Calculated properties

- CdTl4Sb4Te (R3m): optB88-vdW unit cell volume (hexagonal axes, Z = 3) 1182 Å³, volume per atom 39.39 Å³